With r2SCAN with HSE06 band edges, we obtain for Lu on Ba's site in Ba3Lu4O9 (R3) (site 3a at 0 0 0.16, in the growth that favours it most) (remark: further charges may be stable) a formation energy with Fermi level at valence band top (charge +1) of -3.16 eV and a formation energy with Fermi level at valence band top (charge -1) of 6.64 eV.

With DFT-r2SCAN, we obtain for MnPS3 (P21/c) an electrons per atom (filled shells, Mn 3d) of 5.3, a band centre from the valence band top (filled shells, Mn 3d) of -2.61 eV, an electrons per atom (filled shells, P 3p) of 2.9, an electrons per atom (filled shells, S 3p) of 4.7 and a band centre from the valence band top (filled shells, S 3p) of -3.01 eV.

With DFT-r2SCAN, we obtain for rhombohedral La4Ga3 (R-3) a bulk modulus of 42 GPa.

Calculations on a substitutionally disordered alloy of AgIn0.1Ga0.9Te2 (I-42d) with r2SCAN+rVV10 yield a volume of 30.5 Å³/atom.